At the r2SCAN level, the (11-1) Sr2V2O7 surface (C2/m, no. 12) (terminated by 2 O, with V beneath) shows a filled surface states above valence top of 0.35 eV and a tensile surface stress averaged over directions of 1.4 N/m.

According to r2SCAN, the (110) LiAsO3 surface (C2/c, no. 15) (terminated by O (out of AsO2), with AsO (out of AsO2) and O beneath) has a filled surface states above valence top of 1.10 eV and a tensile surface stress averaged over directions of 0.3 N/m.

At the r2SCAN level, the (001) Rb4Mg3H10 surface (Cmce, no. 64) (terminated by half a layer of H, with Mg beneath) shows a filled surface states above valence top of 0.17 eV and a tensile surface stress averaged over directions of -0.1 N/m.

According to r²SCAN+rVV10, the (01-12) BaPb2(CO3)2F2 surface (R-3m, no. 166) (F-terminated, with PbO and C beneath) has a filled surface states above valence top of 0.24 eV, an empty surface states below conduction bottom of 0.41 eV and a tensile surface stress averaged over directions of 0.5 N/m.

At the r2SCAN level, the (11-20) Sr6YGa(BO3)6 surface (R-3, no. 148) (SrO-terminated, with Sr beneath) shows a filled surface states above valence top of 0.42 eV and a tensile surface stress averaged over directions of 0.5 N/m.

At the r²SCAN+rVV10 level, the (100) KAgSe surface (P4/nmm, no. 129) (KAgSe-terminated, with KAgSe beneath) shows a filled surface states above valence top of 0.27 eV and a tensile surface stress averaged over directions of 0.1 N/m.

At the r²SCAN+rVV10 level, the (100) Ba2ZnSe3 surface (Pnma, no. 62) (terminated by half a layer of Ba, with Se beneath) shows a filled surface states above valence top of 0.13 eV and a tensile surface stress averaged over directions of 0.2 N/m.

According to r²SCAN+rVV10, the (010) C12H8N4S4Zn surface (C2/c, no. 15) (terminated by 2 S (out of C2H2S2), with 2 C (out of C2H2), 2 N (out of ZnN2), 2 S, Zn (out of ZnN2), 2 H, 2 H (out of C2H2), 2 C, 2 C, 2 N, 2 C, C2H2 (out of C2H2S2) and 2 H beneath) has a filled surface states above valence top of 0.77 eV and a tensile surface stress averaged over directions of 0.0 N/m.

At the r²SCAN+U level, the (010) Sc2V4O9 surface (P2/c, no. 13) (terminated by 3 O, with 4 O beneath) shows a filled surface states above valence top of 0.61 eV and a tensile surface stress averaged over directions of 0.9 N/m.

According to r2SCAN, the (11-20) La3AgGeS7 surface (P6_3, no. 173) (terminated by half a layer of Ag2Ge2S2, with S beneath) has a filled surface states above valence top of 0.38 eV and a tensile surface stress averaged over directions of 1.1 N/m.

According to r2SCAN, the (010) surface of Pr3AsS5Cl2 (Cc) (ending in half a plane of S over 2 Cl, As, 3 Pr, half a plane of S and 3 S) (remark: 4f levels left out) has a filled surface states above valence top of 0.25 eV, an empty surface states below conduction bottom of 0.27 eV and a tensile surface stress averaged over directions of 0.6 N/m.

At the r2SCAN level, the (10-14) calcite CaCO3 surface (O-terminated, with CaCO beneath) shows a filled surface states above valence top of 0.36 eV, an empty surface states below conduction bottom of 0.11 eV and a tensile surface stress averaged over directions of 0.9 N/m.